Simulation summary

Calculations on Hf3Zr9O4 (R32) with r2SCAN+rVV10 yield a net magnetic moment μ of 0.00 μB/atom.
With PBEsol, we obtain for Ca3Mg (Cmcm) (-0.75% uniaxial strain along [001]) a cell volume per atom of 36.3 Å³ per atom.
Calculations on KU₂Te₆ (Immm, orthorhombic) with PBEsol yield a cell volume per atom of 32.3 Å³ per atom.
Calculations on Ba3Ta2O8 (R-3m) with r2SCAN yield a calculated smallest direct gap including spin–orbit coupling (SOC) of 5.29 eV.
Calculations on n-type conduction in YIrSi₃ (I4mm, tetragonal) with HSE06+SOC yield a thermopower at room temperature for a doping level of 1e+18 cm⁻³ of 1 μV/K, a thermopower at room temperature for a doping level of 1e+19 cm⁻³ of 1 μV/K, a thermopower at room temperature for a doping level of 1e+20 cm⁻³ of 1 μV/K and a thermopower at room temperature for a doping level of 1e+21 cm⁻³ of 1 μV/K.
With HSE06+SOC, we obtain for Al₅P₃Se₃ (Pmm2, orthorhombic) a thermoelectric power of the undoped crystal at 900 K of -418 μV/K.
Calculations on Sn₄Si₇C (Pm, monoclinic) (+2% isotropic strain within the (010) plane) with r2SCAN yield a longest C bond length in the first coordination shell of 1.942 Å and a strain perpendicular to the (010) plane of -1.155 %.
Calculations on P31c Si3N4(10-10) on P21/m Bi2In4S9(001) with r2SCAN+rVV10 with HSE06 band edges yield a VBO (film relative to the substrate) of 0.117 eV and a CBO (film relative to the substrate) of 3.96 eV.
Calculations on LaGaAl₃ (I4mm, tetragonal) with r2SCAN yield a bulk modulus B of 76 GPa.
Calculations on TiRh6Al (P4/mmm) with r2SCAN yield a resistivity–mean free path product along the worst axis of 10.6 ×10⁻¹⁶ Ω m².
Calculations on La₃Ni (Pnma, orthorhombic) with r2SCAN yield a cell volume per atom of 29.6 Å³ per atom.
With r2SCAN+U+rVV10, we obtain for NaIn2TiI6 (P1) an E above hull of 65 meV/atom, a ρ of 4.63 g/cm3 and a formation energy with SOC of -0.802 eV/atom.
With PBEsol, we obtain for Nb₅Mo (P4/mmm, tetragonal) a lowest ω_opt(Γ) (< 0 if imaginary) of 57.09 cm⁻¹.
Calculations on Ag₃At₂Cl (Imm2, orthorhombic) with r2SCAN+rVV10 yield a shortest Ag–Cl distance of 2.60 Å and a shortest Ag–At distance of 2.94 Å.
Calculations on AgMg₂GaTe₄ (I4̄2m, tetragonal) with HSE06 yield a calculated minimum direct band gap of 2.18 eV.
Calculations on LaIrZn (Pnma, orthorhombic) with r2SCAN yield a number of electrons in occupied 5d states per La atom of 2.4, a centre of gravity of the occupied La 5d states with respect to the Fermi energy of -2.76 eV, a number of electrons in occupied 4f states per La atom of 0.2, a centre of gravity of the occupied La 4f states with respect to the Fermi energy of -1.90 eV, a number of electrons in occupied 5d states per Ir atom of 8.2 and a centre of gravity of the occupied Ir 5d states with respect to the Fermi energy of -2.30 eV.